Calculated properties

With r2SCAN with HSE06 band edges, we obtain for N on O's site in Zn2AlO2N (Cmc21) (in equilibrium with the phases into which the crystal would decompose) a formation energy with Fermi level in mid gap of 1.23 eV. With r2SCAN with HSE06 band edges, we obtain for Va_{O} in monoclinic Al₄CaO₇ (C2/c, monoclinic) (4e (0, 0.47, 0.25), under optimal growth conditions for forming this defect) (remark: further charges may be stable) a formation energy with Fermi level in mid gap of 0.29 eV. Calculations on In vacancy in InGaN2 (I-42d) (in equilibrium with the phases into which the crystal would decompose) with r2SCAN with HSE06 band edges (remark: further charges may be stable) yield a formation energy with Fermi level in mid gap of 5.87 eV. Calculations on Zr_{Y} in tetragonal double perovskite Ba₂O₆TaY (under the most favorable growth conditions for the defect) with r2SCAN with HSE06 band edges (remark: further charges may be stable) yield a formation energy with Fermi level in mid gap of -1.77 eV. With r2SCAN with HSE06 band edges, we obtain for Ni on Cu's site in delafossite CuGaO2 (R-3m) (in the growth that favours it most) a formation energy with Fermi level in mid gap of 1.55 eV. Calculations on Zr_{Tb} in monoclinic NOSe₂Tb₃ (C2/m, monoclinic) (most favourable growth environment for this defect, position 4i, (x, y, z) = (0.39, 0, 0.06)) with r2SCAN with HSE06 band edges (remark: further charges may be stable) yield a formation energy with Fermi level in mid gap of 0.14 eV. Calculations on Va_{Pb} in trigonal As₂O₆Pb (P3̄1m, trigonal) (under the most favorable growth conditions for the defect) with r2SCAN with HSE06 band edges yield a formation energy with Fermi level in mid gap of 0.54 eV. Calculations on Va_{Ag} in tetragonal AgCsO (I4/mmm, tetragonal) (under the most favorable growth conditions for the defect) with r2SCAN+rVV10 with HSE06 band edges yield a formation energy with Fermi level in mid gap of 1.08 eV. With r2SCAN with HSE06 band edges, we obtain for F_{O} in Al₂CaO₄-II (4e (0.49, 0.66, 0.56), under optimal growth conditions for forming this defect) a formation energy with Fermi level in mid gap of -0.19 eV. With r2SCAN with HSE06 band edges, we obtain for Hᵢ in rhombohedral GaO₆Sc₃ (R3̄, rhombohedral) (under the most favorable growth conditions for the defect) a formation energy with Fermi level in mid gap of 1.36 eV. With r2SCAN with HSE06 band edges, we obtain for Ba_{Au} in monoclinic AuInS (P2₁/c, monoclinic) (under the most favorable growth conditions for the defect) (remark: further charges may be stable) a formation energy with Fermi level in mid gap of 3.54 eV. With r2SCAN+rVV10 with HSE06 band edges, we obtain for Be_{Al} in monoclinic AlCl₆I (P2₁, monoclinic) (in equilibrium with the host's decomposition products) (remark: further charges may be stable) a formation energy with Fermi level in mid gap of 0.18 eV.